Simulation summary

Ca2 Cu2 Ga1 La1 O7 (P1) by DFT-HSE06 => calculated least direct gap 3.06 eV
NaInSi2O6 clinopyroxene by DFT-r2SCAN => calculated least direct gap 4.61 eV
antifluorite Na2S (Fm-3m) by DFT-HSE06 => calculated least direct gap 3.51 eV
Ac1 Cr1 O6 Sb1 (Cc) by DFT-HSE06 => calculated least direct gap 2.84 eV, calculated band gap with spin-orbit coupling 2.80 eV
C5H4CaN2O5 (P21/c) by DFT-HSE06 => calculated least direct gap 3.74 eV, calculated band gap with spin-orbit coupling 3.73 eV
VCrAl (C2/m) by DFT-r2SCAN => calculated least direct gap 0.55 eV
RbBeP (Pnma) by DFT-HSE06 => calculated least direct gap 2.84 eV, calculated band gap with spin-orbit coupling 2.77 eV
Cs2 F12 Sr1 V3 (C2/m) by DFT-HSE06 => calculated least direct gap 1.03 eV
ZnTaO3 (P-31m) by DFT-HSE06 => calculated least direct gap 2.91 eV
Pa1 Rb2 Sc2 Te6 (C2/m) by DFT-HSE06 => calculated least direct gap 2.04 eV
F6 Mn2 V1 (P42/mnm) by DFT-HSE06 => calculated least direct gap 3.04 eV
Cs3 F8 Mo1 (I-42m) by DFT-HSE06 => calculated least direct gap 3.81 eV
CdI2-type TiCl2 (P-3m1) by DFT-HSE06 => calculated least direct gap 2.84 eV
Br6 Sn1 Zr1 (C2/m) by DFT-HSE06 => calculated least direct gap 2.58 eV, calculated band gap with spin-orbit coupling 2.51 eV, calculated least direct gap with spin-orbit coupling 2.53 eV
K1 Mn1 S3 Y1 (Cmcm) by DFT-HSE06 => calculated least direct gap 3.15 eV
Rb2In2(Te4O10)(TeO3)2 (P-1), on the r2SCAN structure by DD-r2SCANH with spin-orbit coupling => calculated least direct gap 5.63 eV
Cs1 Li1 O3 Pu1 (P21/m) by DFT-HSE06 => calculated least direct gap 2.90 eV
Ba1 Cl6 Na1 Tl1 (P312) by DFT-HSE06 => calculated least direct gap 3.80 eV, calculated band gap with spin-orbit coupling 3.72 eV, calculated least direct gap with spin-orbit coupling 3.78 eV
Ge1 O4 Pd1 (C2/m) by r2SCAN+rVV10 => calculated least direct gap 2.12 eV
B4 Cu1 Li2 O10 Pb2 (C2/c) by r2SCAN+U => calculated least direct gap 3.03 eV, calculated band gap with spin-orbit coupling 2.43 eV
Ac1 Ag1 F8 K2 (P-1) by DFT-HSE06 => calculated least direct gap 2.96 eV, calculated band gap with spin-orbit coupling 2.85 eV, calculated least direct gap with spin-orbit coupling 2.87 eV
Am1 Na8 O18 Si6 (R-3m) by DFT-HSE06 => calculated least direct gap 2.86 eV
rock-salt magnesium sulphide (Fm-3m) by vdW-DF-cx => calculated least direct gap 3.79 eV
Cd1 S3 Se3 Zn5 (Pmm2) by DFT-HSE06 => calculated least direct gap 2.42 eV, density 4.77 g/cm³, energy above competing phases 26 meV/atom